Simulation summary

Compound  Symmetry  System  Method  Coefficient of the T-linear term in the electronic heat capacity [mJ/(mol K²)]
tetragonal LaNbPO  No. 129  -  PBEsol+DMFT  6.544
tetragonal CaRh2Al2  No. 127  -  PBEsol+DMFT  3.535
orthorhombic Ni3HgAlGa  No. 47  (001)-plane biaxial strain: -1%  PBEsol+DMFT  8.034
trigonal Co4NiCu  No. 156  -  PBEsol+DMFT  105.48
monoclinic Hf2NbVN4 (010)  No. 8  4.7 Å thick layer  PBEsol+DMFT  16.976
tetragonal TiIrCo2  No. 123  -  PBEsol+DMFT  15.300
tetragonal Cr4In  No. 87  -  PBEsol+DMFT  17.070
ScTiPbN  P-3m1  -  PBEsol+DMFT  5.768